DFT results

Task: estimate the r²SCANh result for Ga16BiAs15 in P3m1.
Answer: density 5.50 g/cm³ and energy above competing phases 29 meV/atom

Q: What does LDA give for Hf4PtSe6Te4 in P3m1 (remark: doubtful: it includes the strain energy of another functional's geometry)?
A: The formation energy is -0.96 eV per atom.